Calculated properties

When SrCd4 [I4/mmm, no. 139] (using the SrIn4 cell parameters) is calculated with HSE, the lowest zone-center optical phonon frequency (negative if imaginary) is 28.66 cm⁻¹.

We ran vdW-DF3-opt1 on the CaZnGe(11-20) surface [P6_3/mmc, no. 194] (4.2 Å thin film) (remark: doubtful) and found that its density of states N(E) averaged over approximately E_F ± 0.2 eV is 0.195 states/eV per atom.

When Ni2PdO4 [Cmmm, no. 65] is calculated with optB86b-vdW+U (remark: not the ground state), the net magnetic moment μ is 0.57 μB per atom.

When PbSi5C6 [P-4m2, no. 115] is calculated with PET-OMat-S (machine-learned potential), the polycrystalline shear modulus in the Voigt-Reuss-Hill approximation is 145.4 GPa, the E_VRH is 344.1 GPa, the C11 is 417.2 GPa, the C12 is 22.09 GPa, the C13 is 107.6 GPa and the C33 is 321.5 GPa.

We ran optPBE-vdW on V4Ru3Co [P4/mmm, no. 123] (remark: doubtful: it includes the strain energy of another functional's geometry) and found that its ΔH_f is -0.19 eV per atom.

When Sr on La's site next to a vacancy of La in hexagonal La2O3 [P-3m1] is calculated with r²SCAN (remark: the host may rearrange around Sr_La–v_La(0); the host may rearrange around Sr_La–v_La(-2)), the ε(0/-2) − E_v is 0.59 eV.

When ordered Hf0.5Ti0.5S2 [C2/m, no. 12] is calculated with HSE, the theoretical bandgap is 1.14 eV.

When the O_i defect in rutile TiO2 is calculated with r2SCAN with HSE06 band edges (remark: further charges may be stable), the ε(0/-2) − E_v is 1.74 eV and the E_c − ε(0/-2) is 1.65 eV.

We ran r²SCAN on ordered Hf0.5Ti0.5O2 [I4_1/a, no. 88] and found that its cell volume per atom is 10.6 Å³ per atom.

When Bi12GeO20 [I23, no. 197] is calculated with PBE+D3, the C33 is 122 GPa, the C44 is 26.5 GPa and the C66 is 26.5 GPa. In the lab, it shows a C44 of 25.5 GPa (cubic, single crystal).

We ran r2SCAN+rVV10 with HSE06 band edges on Sn on Sb's site in wurtzite AlSb [P63mc] (in the growth that favours it most) and found that its defect formation energy of the -1 charge state for E_F at the valence band edge is 1.18 eV.

We ran r2SCAN+rVV10 on Ag3Br2Cl4 [C2/m, no. 12] and found that its in-plane electron mass is 4.0 m0, its DOS effective mass m_d* of the conduction band is 4.4 m0, its 300 K effective density of conduction-band states N_C is 2.3e+20 cm^-3, its energy difference from the first conduction band to the next with the same spin is 0.94 eV, its hole effective mass m_h* is 1.6 m0 and its in-plane m_h* is 1.3 m0.

We ran r²SCAN on ScCoSb [F-43m, no. 216] and found that its net magnetic moment μ is 0.00 μB per atom.

When SrCu2Ga3 [Cmcm, no. 63] is calculated with r²SCAN, the N_4d(E_F) of Sr in states/(eV·Sr atom) is 0.28, the N_3d(E_F) of Cu in states/(eV·Cu atom) is 0.063, the N_4s(E_F) of Ga in states/(eV·Ga atom) is 0.016 and the N_4p(E_F) of Ga in states/(eV·Ga atom) is 0.19.

When ZnSnF4 [P-1] is calculated with r²SCAN, the K_0 is 36 GPa.

We ran DFT-LDA on Zr2Ru3NiSi2Ge [Amm2, no. 38] (remark: doubtful: it includes the strain energy of another functional's geometry) and found that its formation energy referenced to the Amm2 phases of Zr2Ru3NiSi3 and Zr2Ru3NiGe3 is 21.30 meV/atom.

We ran r²SCAN on CsTlPbF4 [I4mm, no. 107] and found that its hole effective mass in the ab plane is 0.46 m0.

When Co2FeS4 [Fd-3m] is calculated with r²SCAN, the number of electrons in occupied 3d states per Co atom is 7.7, the DOS-weighted average of E − E_VBM over occupied Co 3d states is -2.19 eV, the number of electrons in occupied 3d states per Fe atom is 6.4, the DOS-weighted average of E − E_VBM over occupied Fe 3d states is -3.17 eV, the number of electrons in occupied 3p states per S atom is 4.6 and the DOS-weighted average of E − E_VBM over occupied S 3p states is -4.37 eV.

We ran r²SCAN on Yb3Co [Pnma, no. 62] and found that its magnitude of the Co spin magnetic moment with spin-orbit coupling is 1.23 μB.

When Zn3BeS4 [I-42m, no. 121] is calculated with HSE, the lattice thermal conductivity along the most conductive direction at 300 K from the Boltzmann transport equation with HSE06 is 19.73 W m⁻¹ K⁻¹.

When SiO2(100) (P4_12_12) on top of Ag2BaSnSe4(001), lattice match 2 is calculated with r2SCAN+rVV10, the minimum interfacial distance is 2.24 Å.

We ran PBEsol+DMFT on Fe2Rh3Pt2Ni [Amm2, no. 38] and found that its largest screened d-shell local moment in the paramagnetic phase is 2.216 μB and its largest instantaneous d-shell magnetic moment is 2.621 μB.

We ran r²SCAN on Y6Ru2Al [Immm] and found that its avg. Bader vol. (Y) is 20.6 Å3, its avg. Bader vol. (Ru) is 33.4 Å3 and its avg. Bader vol. (Al) is 39.7 Å3.

When NaCl(100) on top of PbSe(100) is calculated with r2SCAN+rVV10 with HSE06 band edges, the valence band offset ΔE_v (positive if lower in PbSe) is -3.36 eV.